Task: estimate the DFT (PBEsol) result for thortveitite (Sc2Si2O7) in C2/m (+1% uniaxial strain along [001]).
Answer: strain energy Es 0.596 meV atom⁻¹ and applied uniaxial stress (σ > 0 for tension) 1.683 GPa

Q: What does r2SCAN meta-GGA give for monoclinic Sr2MnN2 in C2/m?
A: The shear modulus G is 37.0 GPa, the Young's modulus is 93.6 GPa, the Poisson ratio (ν) is 0.26, the crystal density is 4.71 g/cm³, the modulus of hydrostatic compression is 65.2 GPa and the elastic anisotropy (universal index) is 0.36.

Task: estimate the MACE-MPA-0 (machine-learned potential) result for monoclinic Ca2IrRhAg in Cm.
Answer: maximum phonon frequency at Γ (simulation cell) 202.5 1/cm and E_mix (ref. Ca2Rh2Ag and Ca2Ir2Ag, both Immm) 11.45 meV atom⁻¹

Task: estimate the DFT (PBEsol) result for orthorhombic Cu2HgSnSSe3 in Amm2.
Answer: reflectivity at 589 nm 30.70 %, index of refraction n for 589 nm light 2.990, imaginary part of the refractive index at 589 nm 1.156, index of refraction n for 193 nm light 1.726 and imaginary part of the refractive index at 193 nm 1.978

Task: estimate the HSE06 hybrid DFT result for amorphous Si50La41Mg9 oxide (remark: a learned potential made the glass).
Answer: calculated E_gap (incl. tail states) 5.823 eV

Task: estimate the r2SCAN meta-GGA result for orthorhombic Ca2Pd2Cd in Immm.
Answer: Pd–Pd nearest-neighbor distance 2.71 angstrom, nearest-neighbour bond length d(Pd–Cd) 2.74 angstrom and nearest-neighbour bond length d(Ca–Pd) 3.03 angstrom

Task: estimate the r²SCAN+U shifted to the HSE06 gap result for monoclinic BaSrYWO6 in P2.
Answer: calculated blueshift of the absorption onset from the bandgap 0.63 eV, direct absorption edge (α = 10 μm⁻¹) 1.69 eV, absorption coefficient at 589 nm from direct transitions 0.66 per μm and maximum theoretical PV efficiency for a 0.5-micrometer-thick absorber (direct absorption only) 9.8 %

Task: estimate the r2SCAN meta-GGA result for 119Sn Mössbauer spectroscopy of tetragonal ZrVSn in P4/nmm.
Answer: δ(Sn) relative to CaSnO3 or SnO2 1.66 mm/s, Sn quadrupole splitting 0.15 mm/s, Vzz at the Sn nucleus -1.84 ×10²¹ V/m² and η of the EFG at Sn 0.00